Calculated properties

[r²SCAN+rVV10] ScSbSe3 (R3m, no. 160): unit-cell volume (hexagonal axes, Z = 3) = 382.3 Å³, volume per atom = 25.49 Å³
[r²SCAN+rVV10] NaGe2HO (P-3m1, no. 164): unit-cell volume = 168.8 Å³, number of atoms in the cell = 10
[GGA-PBEsol] Cd3HgZn3Te7 (R3m): unit-cell volume (hexagonal axes) = 1322 Å³, number of atoms in the cell = 42
[GGA-PBEsol] Hg2Pb2SSe3 (P3m1, no. 156): unit-cell volume = 258.2 Å³, number of formula units Z = 1
[revTPSS] delta-tantalum(III) nitride (Fm-3m, no. 225): unit-cell volume (8 atoms) = 84.64 Å³
[GGA-PBE] Ga4Te3S (Cmmm, no. 65): unit-cell volume = 873.3 Å³, number of formula units Z = 4
[r²SCAN+rVV10] NpBr2F (R3m, no. 160): unit-cell volume (hexagonal axes) = 311.2 Å³, number of formula units Z = 3
[r²SCAN] B2 LaMg: unit-cell volume = 63.04 Å³, number of formula units Z = 1
[r²SCAN] CsNd2Br7 (Cmc2_1, no. 36): unit-cell volume (40 atoms) = 1497 Å³
[GGA-PBEsol] thallium hexachlorostannate (Fm-3m, no. 225): unit-cell volume (Z = 4) = 960.1 Å³
[r²SCAN+rVV10] Mn5FeAl2 (Amm2): unit-cell volume (Z = 2) = 213.6 Å³, volume per atom = 13.35 Å³
[r²SCAN] Bi31CrO32Se16 (Cmm2, no. 35): unit-cell volume = 2976 Å³, number of atoms in the cell = 160, volume per atom = 18.60 Å³
[HSE06] Y4CoRhPd (P2/m, no. 10): unit-cell volume (Z = 2) = 311.8 Å³
[r²SCAN] Ti3Fe2Ga3 (P-62m): unit-cell volume (Z = 1) = 117.3 Å³, volume per atom = 14.66 Å³
[vdW-DF3-opt1] TaNbAsN (Pmm2, no. 25): unit-cell volume = 112.5 Å³, number of atoms in the cell = 8, volume per atom = 14.06 Å³
[SCAN] rock-salt CaSe (Fm-3m): unit-cell volume (Z = 4) = 208.7 Å³
[GGA-PBEsol] Ba2LiCuAs2 (Amm2): unit-cell volume (Z = 4) = 711.0 Å³, volume per atom = 29.63 Å³
[r²SCAN+rVV10] SrNiCu2 (R-3m, no. 166): unit-cell volume (hexagonal axes) = 224.9 Å³, number of atoms in the cell = 12
[GGA-PBEsol] KScNb2O6 (Amm2): unit-cell volume = 256.3 Å³, number of atoms in the cell = 20
[PET-OMAD-S (machine-learned potential)] InSi (Cmcm, no. 63): unit-cell volume = 166.8 Å³, number of formula units Z = 4, volume per atom = 20.84 Å³
[GGA-PBEsol] Pt5InAl4 (P4/mmm, no. 123): unit-cell volume = 150.0 Å³, number of formula units Z = 1, volume per atom = 15.00 Å³
[r²SCAN] iron(II) diphosphate (P2_1/c, no. 14): unit-cell volume = 241.6 Å³, number of atoms in the cell = 22
[MACE-MPA-0 (machine-learned potential)] Hf3SnO8 (P2): unit-cell volume = 149.0 Å³, number of atoms in the cell = 12
[r²SCAN] HfFe4B4 (P42/nmc): unit-cell volume = 166.1 Å³, number of formula units Z = 2